Computed values

Calculations on AgF6O2V3 (P2_1/c, #14) with PBE+U yield a unit-cell volume (24 atoms) of 304.8 Å³ and a volume per atom of 12.70 Å³. With MACE-MPA-0 (machine-learned potential), we obtain for CaCdCu4O6 (Pmm2) a unit-cell volume of 152.2 Å³ and a number of atoms in the cell of 12.